Simulation summary

tetragonal Nb4WMo5 [P4/mmm] by r2SCAN → unit cell volume 164.9 Å³, number of formula units Z 1, volume per atom 16.49 Å³
hexagonal TaTiSi [P-62m] by PET-OMat-S (machine-learned potential) → unit cell volume (Z = 3) 142.3 Å³
Heusler MnCo2Si by PET-OMat-S (machine-learned potential) → unit cell volume (Z = 4) 178.5 Å³, volume per atom 11.16 Å³
Co3Cu [Pm-3m] by PBEsol → unit cell volume (Z = 1) 43.02 Å³
tetragonal LaNi2GaP [P4/nmm] by r2SCAN → unit cell volume (Z = 2) 161.2 Å³, volume per atom 16.12 Å³
orthorhombic PdAuAl [Cmcm] by r2SCAN → unit cell volume (12 atoms) 183.7 Å³
Cs2H4AsP [Imm2] by r2SCAN → unit cell volume 372.2 Å³, number of atoms in the cell 16
monoclinic Au3In2Sn [C2/m] by PBEsol → unit cell volume (Z = 2) 249.8 Å³, volume per atom 20.82 Å³
tetragonal BiPtCl [P4/nmm] by r²SCAN+rVV10 → unit cell volume (6 atoms) 136.5 Å³
orthorhombic Hf2RuPdP2 [Pmm2] by r2SCAN → unit cell volume (Z = 1) 105.5 Å³
orthorhombic SrCuO2 by PBE → unit cell volume (Z = 4) 236.0 Å³, volume per atom 14.75 Å³
hexagonal SrAgBi [P63/mmc] by r²SCAN+rVV10 → unit cell volume 177.2 Å³, number of formula units Z 2
cubic LiRhNiIn [F-43m] by MS-B86bl → unit cell volume 225.2 Å³, number of atoms in the cell 16, volume per atom 14.08 Å³
Y3Zn2Al [C2/m] by r2SCAN → unit cell volume 276.0 Å³, number of atoms in the cell 12
rock-salt PbPo by HSE06 → unit cell volume (8 atoms) 293.3 Å³
tetragonal NbCu2Zn3 [P4/mmm] by PBEsol → unit cell volume (Z = 1) 80.15 Å³
anatase TiO2 by Buckingham (force field) → unit cell volume 136.0 Å³, number of atoms in the cell 12
trigonal HfMoSe2Te2 [P3m1] by r²SCAN+rVV10 → unit cell volume 151.7 Å³, number of atoms in the cell 6, volume per atom 25.29 Å³
cubic Ta2MoPt [Fm-3m] by SevenNet-l3i5 (machine-learned potential) → unit cell volume (16 atoms) 267.8 Å³, volume per atom 16.74 Å³
δ-CsPbI3 [Pnma] by HSEsol → unit cell volume 881.2 Å³, number of formula units Z 4, volume per atom 44.06 Å³
tetragonal Sc2GaN3 [I4/mmm] by PET-OMAD-S (machine-learned potential) → unit cell volume (Z = 2) 127.9 Å³
monoclinic Y4AsSb2Se [P2/m] by PET-OMat-S (machine-learned potential) → unit cell volume (Z = 1) 216.6 Å³, volume per atom 27.08 Å³
thortveitite-type Sc2Ge2O7 [C2/m] by rigid-ion Morse (force field) → unit cell volume (22 atoms) 276.9 Å³
half-Heusler LuPtBi [F-43m] by optB86b-vdW → unit cell volume 290.8 Å³, number of formula units Z 4